* SmCuSn (P63mc, No. 186), n-type carriers: r²SCAN+SOC (remark: The undoped crystal's own electrons and holes change the coefficient by 10 μV/K or more up to 10²¹ per cm³ at 300 K, up to 10²¹ at 600 K and up to 10²¹ at 900 K, and the second set's often at heavier doping and lower temperature too. Those values hang on the overlap, and on giving electrons and holes the same relaxation time. r2SCAN can close a real gap. In the DFT code and without spin-orbit coupling, HSE06 gives these bands no gap) Seebeck coefficient at 300 K and a carrier concentration of 1e+18 cm⁻³ -18 μV/K, Seebeck coefficient at 300 K and a carrier concentration of 1e+19 cm⁻³ -18 μV/K, Seebeck coefficient at 300 K and a carrier concentration of 1e+20 cm⁻³ -18 μV/K, Seebeck coefficient at 300 K and a carrier concentration of 1e+21 cm⁻³ -19 μV/K